Compound  Space group  Method  Result
Zn2Sc6CN  Fm-3m, No. 225  DFT-r2SCAN  unit cell volume (Z = 4) 700.8 Å³; volume per atom 17.52 Å³
In6ScY  P4/mmm, No. 123  DFT-r2SCAN  unit cell volume 189.8 Å³; number of formula units Z 1
AlIn3O6  Cmc2_1, No. 36  DFT-PBEsol  unit cell volume 478.7 Å³; number of atoms in the cell 40
BST 50/50 (BaSrTi2O6)  R3m, No. 160  DFT-PBEsol  unit cell volume (hexagonal axes) 368.0 Å³; number of atoms in the cell 30